Within PBEsol+DMFT, the Ta-Rh-Al compound TaRh2Al [No. 123] is found to have an electronic specific heat coefficient of 4.828 mJ/(mol K²). the Fe-Co-Al compound Fe2CoAl4 [No. 139] was studied in PBEsol+DMFT, where its electronic specific heat coefficient equals 7.833 mJ/(mol K²).